Simulation summary

VPtSi in F-43m was studied in revPBE (remark: another spin order may be lower), where its magnetic moment equals 1.00 μB/formula unit.
Sc3ZrN in P6_3/mmc was studied in r2SCAN (remark: the magnetic order is undecided), where its total spin moment equals 1.67 μB/formula unit.